DFT results

Task: estimate the r2SCAN result for Cu9Al4 (P-43m).
Answer: bulk modulus 148 GPa

Task: estimate the r2SCAN result for Pt2MnB (R3m).
Answer: bulk modulus 188 GPa

Task: estimate the r²SCAN+rVV10 result for VNb3Te6 (P6_322).
Answer: bulk modulus 66 GPa

Q: What does r2SCAN give for Sc8CAs3S3 (R-3m)?
A: The bulk modulus is 88 GPa.

Task: estimate the r2SCAN result for Sn2Pt3Pd3Si (P-62m).
Answer: bulk modulus 176 GPa

Task: estimate the PET-OMat-S (machine-learned potential) result for NiPt5As (P4/mmm).
Answer: bulk modulus 198 GPa

Task: estimate the r²SCAN+rVV10 result for SrAg2GeSe4 (I222).
Answer: bulk modulus 44 GPa

Task: estimate the r2SCAN result for Mn2HfSi2 (I4/mmm).
Answer: bulk modulus 164 GPa

Task: estimate the r2SCAN result for AuYSb (P6_3/mmc).
Answer: bulk modulus 79 GPa

Task: estimate the PBEsol result for AlCuMg (I4mm).
Answer: bulk modulus 77 GPa

Q: What does r2SCAN give for Sc6SbP2Se3 (C2/m)?
A: The bulk modulus is 85 GPa.

Task: estimate the r2SCAN result for V11S20 (C2/m).
Answer: bulk modulus 23 GPa

Task: estimate the PET-MAD-S 1.6 (machine-learned potential) result for AlGa3In2NP5 (Cm).
Answer: bulk modulus 82 GPa

Q: What does r2SCAN give for In4MgSr5 (P4/mmm)?
A: The bulk modulus is 28 GPa.

Task: estimate the r2SCAN result for Ag8Te3Se (P1).
Answer: bulk modulus 40 GPa

Task: estimate the PBEsol result for AgRbS (P-6m2).
Answer: bulk modulus 37 GPa

Q: What does r²SCAN+rVV10 give for La4C2Br5 (Immm)?
A: The bulk modulus is 37 GPa.

Task: estimate the r²SCAN+U result for Ba4Ni3VP8O28 (P1).
Answer: bulk modulus 60 GPa

Task: estimate the r2SCAN result for Y3PS6 (Cmc2_1).
Answer: bulk modulus 53 GPa

Task: estimate the EAM (force field) result for Ni5Cu2 (C2/m).
Answer: bulk modulus 166 GPa

Q: What does r2SCAN give for Mo5W (C2/m)?
A: The bulk modulus is 281 GPa.

Task: estimate the r2SCAN result for Hg2PbF6 (Immm).
Answer: bulk modulus 94 GPa

Task: estimate the EAM (force field) result for AgCu8 (P-31m).
Answer: bulk modulus 116 GPa

Q: What does r²SCAN+rVV10 give for C4H18B10N2 (C2/c)?
A: The bulk modulus is 14 GPa.

Task: estimate the r2SCAN result for Cu2CaSe2 (P-3m1).
Answer: bulk modulus 70 GPa

Task: estimate the PBEsol result for BiPd2Te3 (P-3m1).
Answer: bulk modulus 64 GPa

Q: What does r2SCAN give for PdRhCa (Imma)?
A: The bulk modulus is 120 GPa.

Q: What does PET-OMat-S+D3(BJ) (machine-learned potential) give for As4Te2S (R-3m) (remark: doubtful: it relaxed to a cell whose proportions differ from the given one's by over 8%)?
A: The bulk modulus is 55 GPa.

Task: estimate the r2SCAN result for CuTi2HfN (P4/mmm).
Answer: bulk modulus 173 GPa

Q: What does r²SCAN+rVV10 give for C4H11AuBIN2 (P-1)?
A: The bulk modulus is 12 GPa.

Q: What does r²SCAN+rVV10 give for C4H4AgN3O2 (Pca2_1)?
A: The bulk modulus is 27 GPa.

Experimentally, AlPO4 (berlinite, P3121) has a bulk modulus of 36 GPa (single crystal, isothermal, K' assumed 4, diamond anvil cell XRD).
Q: What does r2SCAN give for AlPO4 (Cc)?
A: The bulk modulus is 47 GPa.